DFT results

TiV4Mn5 [P4/mmm] was studied in r²SCAN, where its interband ε2 (0.5 eV) equals 52, its interband ε2 (0.75 eV) equals 45, its interband ε2 (1 eV) equals 36, its interband ε2 (1.25 eV) equals 26, its interband ε2 (1.5 eV) equals 25 and its interband ε2 (2 eV) equals 18.

CuBS2 [I-42d] (+1.5% biaxial strain in the (100) plane) was studied in PBEsol, where its lowest optical phonon at the zone centre (negative if imaginary) equals 101.6 cm⁻¹, its mean electronic relative permittivity equals 8.674 and its long-wavelength refractive index (mean over directions) equals 2.945.

Within HSE06, the (010) surface of Ca3Pd2Sn3 [C2/m] (11.5 Å film) is found to have a work function of 4.0 eV.

Within LDA, Pd2Al [Pnma, #62] is found to have a formation energy of -0.9 eV/atom.